PtNiCu2 (Cm) by EAM (force field) => unit cell volume (Z = 2) 93.86 Å³, volume per atom 11.73 Å³